Within HSE06 + spin-orbit coupling, CB electrons in YAlO3 perovskite is found to have a S at carrier concentration 1e+18 cm⁻³ and T = 900 K of -755 μV K⁻¹, a S at carrier concentration 1e+19 cm⁻³ and T = 900 K of -556 μV K⁻¹, a S at carrier concentration 1e+20 cm⁻³ and T = 900 K of -359 μV K⁻¹ and a S at carrier concentration 1e+21 cm⁻³ and T = 900 K of -175 μV K⁻¹.
Ge1 O4 V1 (I4_1md) was studied in r2SCAN+U and HSE06, where its highest polar longitudinal optical phonon frequency equals 844 1/cm.